We ran r2SCAN meta-GGA on orthorhombic ZrRhIrPt in Pmmm and found that its cell volume V is 62.28 Å³, its number of atoms in the cell is 4 and its volume per atom is 15.57 Å³.
When AgSbTe2 in R-3m is calculated with DFT (PBEsol), the cell volume V (hexagonal axes, Z = 3) is 323.5 Å³.
When HoIr in Pm-3m is calculated with r²SCAN+rVV10, the cell volume V is 38.32 Å³ and the number of formula units Z is 1.
When monoclinic CuAuF4 in C2/m is calculated with DFT-LDA, the cell volume V is 148.7 Å³, the number of atoms in the cell is 12 and the volume per atom is 12.39 Å³.